Calculated properties

WHfBa2O7 (Ama2) by r2SCAN+rVV10 -> dh 4.9 pC/N, lowest eigenvalue of the piezoelectric strain tensor d_3jk (field along polar axis 3) -2.8 pC/N, max. piezoelectric shear coefficient d_shear 9.2 pC/N, maximum thickness-shear mode (TSM) coupling k² 3.1 %